crystal & space group & functional & remark & result \\
\hline
InSnCl3 & Cmc21 & r²SCAN+rVV10 & - & unit cell volume 579.6 Å³; number of atoms in the cell 20; volume per atom 28.98 Å³ \\
NbTa5C6 & P-3m1 & DFT (PBEsol) & - & unit cell volume (Z = 1) 131.4 Å³ \\
IrGa$_{2}$O$_{6}$ & Pnnm, no. 58 & MACE-MPA-0 (machine-learned potential) & - & cell volume 201.0 Å³; number of formula units Z 2 \\
MgIn$_{7}$La$_{4}$Pt$_{2}$Li$_{2}$ & P1, no. 1 & DFT (PBEsol) & - & unit cell volume (Z = 1) 373.1 Å³; volume per atom 23.32 Å³ \\
SnGeSi$_{8}$ & Imm2, no. 44 & r2SCAN meta-GGA & - & volume of the conventional unit cell 432.4 Å³; number of atoms in the cell 20; volume per atom 21.62 Å³ \\
Sr$_{3}$Hf$_{2}$NbO$_{9}$ & P4/mmm, no. 123 & MACE-MPA-0 (machine-learned potential) & - & unit cell volume 210.1 Å³; number of atoms in the cell 15 \\
GaAlN$_{2}$ & Pmc2$_{1}$, no. 26 & DFT (PBEsol) & - & volume of the conventional unit cell 87.44 Å³; number of formula units Z 2 \\
V$_{3}$Ru & Immm, no. 71 & HSE06 hybrid DFT & - & cell volume V (8 atoms) 103.6 Å³ \\
Mg$_{3}$S$_{2}$Se & P3m1, no. 156 & DFT (PBEsol) & - & cell volume V (12 atoms) 284.2 Å³; volume per atom 23.68 Å³ \\
L11 PtAg & R$\bar{3}$m, no. 166 & PET-OMat-S (machine-learned potential) & - & unit cell volume (hexagonal axes, Z = 3) 98.35 Å³ \\
La$_{2}$Zn$_{6}$SiGe & Amm2, no. 38 & PET-OMat-S (machine-learned potential) & - & cell volume 388.8 Å³; number of formula units Z 2 \\
NdCuSn3 & I4mm & rMS-RPBEl & not the ground state & cell volume V 249.0 Å³; number of atoms in the cell 10; volume per atom 24.90 Å³ \\